Calculated properties

We ran r2SCAN+rVV10 on LiRbSe (No. 129) and found that its splitting of the top two valence bands is 0.00 eV.
We ran LDA on a substitutional Si impurity at the Al site (10-fold site) in Al2Ni (No. 139) (substitution level 1/20) (remark: doubtful: it includes the strain energy of another functional's geometry) and found that its substitutional energy is -0.16 eV.
When InZn28 (No. 217) is calculated with r²SCAN, the optical absorption per unit volume of a small spherical particle in water between 400 and 700 nm is 3.8 μm²/μm³ and the optical absorption per unit volume of a small spherical particle in water between 700 and 1350 nm is 1.2 μm²/μm³.
We ran PET-OMat-S (machine-learned potential) on a neutral Ni vacancy (next to 8 Ni and 4 Sn) in Ni6InSn (P4/mmm) (32-atom cell, from the pure elements) and found that its formation enthalpy is 0.93 eV.
We ran r2SCAN+U+rVV10 on F5MoN2 (No. 71) and found that its ratio of bulk to shear moduli (K/G) is 1.73, its v_l is 3.36 km/s, its shear-wave speed c_s is 1.92 km/s, its average acoustic velocity is 2.14 km/s, its θ_Debye is 252 K and its minimum lattice thermal conductivity is 0.63 W m⁻¹ K⁻¹.
When LiPd2Sn4Yb (No. 38) is calculated with r²SCAN, the Fermi-level density of states is 0.43 per eV per atom.
We ran rVV10 on an ultrathin sheet of NiSe (No. 164) (4-layer slab) and found that its energy of cleavage is 0.48 J/m2.
When KCoHfS3 (P21/m) is calculated with HSE06, the computed band gap is 1.24 eV.